r²SCAN run on Y2NiIrSi4 [Amm2] finished: Fermi-level density of states g(E_F) in the presence of SOC = 0.38 per eV per atom, cohesive energy including spin-orbit coupling = 5.64 eV per atom
HSE06 with spin–orbit coupling run on Ag2CuAsSe4 [I-4], electrons finished: (S²σ/τ)_max at T = 300 K subject to abs(S) ≥ 100 μV/K = 1.1 ×10¹⁰ W/(m K² s), (S²σ/τ)_max at T = 600 K subject to abs(S) ≥ 100 μV/K = 13 ×10¹⁰ W/(m K² s)
r²SCAN run on hexagonal La₂O₃ [P3̄m1] finished: E_above_hull = 0.0 meV atom⁻¹, cohesive energy (E_coh) = 6.96 eV per atom, D_calc = 6.58 g/cm3 [lab value: cohesive energy 7.052 eV per atom (heats of formation), density 6.51 g/cm³ (theoretical full density)]
r²SCAN+rVV10 run on FeSnSe₃ [P1̄] finished: largest atomic magnetic moment = 3.24 Bohr magnetons, magnetisation μ_0M = 0.00 T, Fermi-level spin polarization magnitude = 0.00 %, magnetic energy difference ΔE = E_other − E_FM (lowest-energy other order) = -298 meV per magnetic atom
r²SCAN run on Ca₅Rh₂Ag [I4/mcm] finished: ΔE_f = -0.35 eV per atom
r²SCAN+rVV10 shifted to the HSE06 gap run on Tl₂Cd(TeO₃)₂ [C2/m] finished: refractive index at 589 nm at 20° to the c axis = 2.25, principal refractive index at 589 nm (40° from a) = 2.40, refractive index n_b at 589 nm = 2.43
RS-DDH run on KMnSbCl6 [P312], neutral Cu interstitial, 27-atom cell (remark: doubtful) finished: calculated maximum bandgap in the neighbourhood of the Fermi energy = 2.642 eV
r²SCAN+rVV10 and r²SCAN run on Te2SeO7 [Pmn21] (remark: signs depend on the cell's orientation) finished: e15 component of the piezoelectric stress tensor = 0.30 C/m2, e24 component of the piezoelectric stress tensor = 0.04 C/m2, e31 component of the piezoelectric stress tensor = 0.67 C/m2, e32 component of the piezoelectric stress tensor = 0.58 C/m2, e33 component of the piezoelectric stress tensor = 0.67 C/m2
r²SCAN run on SrAg₂O₄ [I4₁/a], calculated at 300 K finished: lattice thermal conductivity along the a axis within a single 100 nm grain = 7.3 W m-1 K-1, intragrain lattice thermal conductivity along b for a grain size of 100 nm = 7.3 W m-1 K-1, lattice thermal conductivity along the c axis within a single 100 nm grain = 8.5 W m-1 K-1
r²SCAN with HSE06 band edges run on ZnTi(BO3)2 [P21/c], Li on Zn's site (remark: further charges may be stable) finished: 0–0 transition energy for electron capture starting from charge state 0 = 3.38 eV, Franck–Condon shift for electron capture at charge 0 = 1.29 eV, average vibrational quantum for electron capture by a centre of charge 0 = 82 meV, lower bound on the Huang–Rhys factor S for electron capture in charge state 0 = 15.7, classical ΔE_b for nonradiative electron capture at charge 0 = 0.85 eV, peak emission energy E_em for electron capture at charge 0 (if radiative) = 2.10 eV
mBJ run on ordered Sn₀.₄Ge₀.₆S₀.₄Te₀.₆ [Cm], uniaxially strained by -0.5% along [100] finished: calculated lowest direct band-gap energy E_dir = 0.719 eV
r²SCAN run on (0001)-oriented FeNb₄S₈ surface [P6₃/mmc], a half-occupied layer of Fe termination above 4 S finished: work function Φ = 4.78 eV
r²SCAN+rVV10 run on amorphous Hf₁₉.₆Si₈.₉Al₅.₈O₆₅.₇ (remark: a learned potential made the glass) finished: material density = 6.585 g/cm3, tensile modulus = 118.516 GPa, ⟨CN_cation⟩ = 5.359, mean bond length = 1.968 Å, energy of formation ΔE_f = -3.412 eV per atom
r²SCAN+rVV10 run on (1 0 1)-oriented AgCd₂InS₄ surface [I4̄2m] finished: surface energy σ = 0.61 J/m^2
r²SCAN+rVV10 run on I4₁/amd Mo₂N (100)/Fm3̄m SrO (100) junction finished: shortest interfacial contact distance = 1.94 Å, interface dipole (ID) = 2.24 eV
r²SCAN run on KEuP₄O₁₂ [P2₁] finished: m_h* along [101̄] = 8.1 m₀, effective mass of holes in the b direction = 16 m₀, hole effective mass at 6° from [101] = 46 m₀